Simulation summary

Crystal  Symmetry  Case  Functional  Result
CsSrAl5Ge(001)  No. 129  -  r2SCAN+rVV10  work function φ 1.78 eV
NaHg2InO4  No. 12  gap: HSE06, wavelength: 589, thickness: 500  r2SCAN with independent particles and HSE06's gap  polarization-dependent absorption edge shift 0.68 eV; abs. coeff. (589 nm) 0.00 per μm; theoretical maximum solar cell efficiency for a film 500 nm thick 2.7 %; ε_∞ (IPA) 4.39; V_d 18.5
CaBe2P2  No. 164  temperature: 300, carriers: holes, doping: 19  AMSET in r2SCAN  AMSET hole drift mobility at T = 300 K 207 cm² V⁻¹ s⁻¹; thermoelectric power from AMSET for 10¹⁹ holes/cm³ at 300 K 236 μV/K
In2PAs  No. 156  -  HSE06@PBE  theoretical E_g^dir 0.746 eV
SrLu2O4  P2/m  -  r2SCAN  ρ 7.39 g cm⁻³; E_compound − E_competing phases 153 meV/atom; E_coh 6.60 eV atom⁻¹
FeB3O6  No. 2  -  r2SCAN+U  ρ 2.90 g cm⁻³; E_compound − E_competing phases 80 meV/atom
Au3Ag on Au(111) at a strain of +2%, a temperature of 300 °C and a pressure of 100 Pa  -  -  RPBE  minimum site-exchange energy with the second layer -0.08 eV; O + H activation energy E_a 0.77 eV; activation energy for OH + H 0.26 eV
Ra2LaI2Br5  No. 11  -  r2SCAN, of the electrons alone  birefringence 0.084; refractive index 1.970
KLi3TiSe4  No. 215  temperature: 600, doping: 21  r2SCAN's bands with HSE06's correction to the gap (with spin-orbit coupling)  theoretical signed energy gap E_g including SOC (negative for overlapping bands) 3.29 eV
YZn4Al4P8  No. 156  -  PBEsol  full-QHA α_V/3 at 300 K (PBEsol) 6.3 ppm/K; PBEsol percentage of the other modes' thermal expansion cancelled at 300 K by phonons that stiffen on expansion 20 %
Cs2TeSe2  No. 44  gap: HSE06, wavelength: 589, thickness: 500  an independent-particle absorption spectrum (r2SCAN+rVV10, shifted to HSE06's gap)  theoretical energy of the absorption threshold above the fundamental gap 1.20 eV; polarization-dependent absorption edge shift 0.11 eV; abs. coeff. (589 nm) 0.14 per μm; theoretical maximum solar cell efficiency for a film 500 nm thick 8.3 %; RI at 589 nm 2.92; optical birefringence at 589 nm 1.339
NaLiFe2O4  No. 74  double counting: following, kelvin: 600  PBEsol+DMFT at 600 K  proportion of states on the magnetic ions at the poorer edge of the DMFT band gap, defined as 0 if the gap is absent or set by a broad band 39 %